Simulation summary

## MnFe2Pt2Ni (P4/mmm)
AM05 results
remark: not the ground state
formation energy from the elements: -0.1 eV per atom

## Sr3Mg2Ag4 (C2/m)
DFT (r2SCAN) results
formation energy from the elements: -0.2 eV per atom